Computed values

| Formula | Functional | Remark | Result |
|---|---|---|---|
| junction between GaAs and MgS1−xSex (x = 0.3125), coherently strained to (110)-oriented GaAs | HSE06 with spin–orbit coupling | this method failed a lab check: barrier for electrons | electron barrier from the first layer into the second 0.444 eV |
| junction between GaSb and InxAl1−xAs (x = 0.5625), coherently strained to (001)-oriented GaSb | HSE06 with spin–orbit coupling | - | electron barrier from the first layer into the second -0.376 eV; hole barrier from the first layer into the second 0.674 eV; computed first layer's gap 0.589 eV; computed second layer's gap 0.887 eV |